First-principles data

PBEsol run on Ga₅In₃P₈ (No. 156) (remark: doubtful) finished: mean electronic relative permittivity = 10.71, mean lattice thermal conductivity at 300 K = 29.53 W/(m K), lattice thermal conductivity across the c axis at 300 K = 34.36 W/(m K), lattice thermal conductivity along the c axis at 300 K = 19.86 W/(m K), mean lattice thermal conductivity at 300 K with a single isotope of each element = 30.45 W/(m K), long-wavelength refractive index (mean over directions) = 3.272
PBEsol run on InGaSSe2 (Cc), -1.5% biaxial strain in the (010) plane (remark: doubtful) finished: mean electronic relative permittivity = 7.818, long-wavelength refractive index (mean over directions) = 2.796
PBEsol run on In₂Zn₂O₅ (No. 160) (remark: doubtful) finished: mean electronic relative permittivity = 5.239, long-wavelength refractive index (mean over directions) = 2.289; vs lab value: In2Zn2O5 (phase not stated): refractive index 2.4 (film, approximate value)
SG4 run on HgMgSe₂ (No. 166) (remark: doubtful) finished: mean electronic relative permittivity = 7.250, long-wavelength refractive index (mean over directions) = 2.692
r²SCAN+D3(BJ) run on Sn₂CaSe₃ (No. 71), +0.75% shear strain between [001] and [010] (remark: doubtful: the cell may not be fully relaxed) finished: mean electronic relative permittivity = 15.80
EV93 run on CaLa2TiO6 (R3) finished: mean electronic relative permittivity = 4.901, long-wavelength refractive index (mean over directions) = 2.214, birefringence (extraordinary less ordinary index) = -0.084
LDA run on Cs2PtCl2Br2 (Pmm2) finished: mean electronic relative permittivity = 2.829, long-wavelength refractive index (mean over directions) = 1.682
r²SCAN+D3(BJ) run on NaSr2LaSe4 (P2/m) finished: mean electronic relative permittivity = 5.104, long-wavelength refractive index (mean over directions) = 2.259